compound  symmetry  system  theory  remark  result
GaZr2(PO4)3  R-3c, No. 167  (11-20)-oriented surface, outermost layer 2 O, subsurface a half layer of O, P, a half layer of O, 2 P, 2 O and 4 O, from the bulk band edges  DFT-r2SCAN  -  surface electron affinity χ 5.8 eV
TiMn6Al6  Imm2, No. 44  -  DFT-r2SCAN  -  compression modulus 96 GPa
NH4HF2  Pmna, No. 53  -  r2SCAN+rVV10  -  C44 16.1 GPa; C55 9.3 GPa; C66 9.4 GPa
Ba2AgAu3  Fmmm, No. 69  -  DFT-r2SCAN  -  enthalpy of formation -0.7 eV per atom
Sc2TiNi4Ge4  Immm, No. 71  -  DFT-r2SCAN  -  volume per atom 15 Å^3/atom
LuCoGe  Pnma  -  DFT-r2SCAN  -  volume per atom 17 Å^3/atom
stibnite Sb2S3  Pnma  Cr on Sb's site, site 4c at 0.35 0.25 0.96  r2SCAN+rVV10 with HSE06 band edges  -  emission linewidth at 300 K for hole capture by the -1 charge state 0.41 eV
Ba2YTaO6  Fm-3m  Zr on Y's site  r2SCAN with HSE06 band edges  The perfect crystal gains by a distortion that a defect or a carrier set off in another calculation, so it is probably unstable at 0 K, and these numbers are for the undistorted form  charge-state transition level (+1/0) referenced to the VBM 4.96 eV; donor ionization energy (+1/0) 0.01 eV